First-principles data

BeSnAsP (space group I212121) was studied in r2SCAN, where its largest Pockels coefficient equals 1.35 pm/V, its largest n3r equals 48.3 pm/V and its largest n3r over the permittivity along the field equals 3.88 pm/V.
a-(In2O3)0.333(ZnO)0.667 was studied in r2SCAN (remark: a learned potential made the glass), where its static dielectric constant equals 15.080.